According to r2SCAN+SOC, electrons in AgNbO3 (Pm-3m) has a maximum S²σ/τ at room temperature of 29 ×10¹⁰ W/(m K² s), a maximum S²σ/τ at 600 K of 70 ×10¹⁰ W/(m K² s) and a maximum S²σ/τ at 900 K of 110 ×10¹⁰ W/(m K² s).